First-principles data

crystal & symmetry & functional & cell volume V [Å³] & number of formula units Z \\
\hline
YSi2 & P6/mmm & rSCAN & 57.07 & 1 \\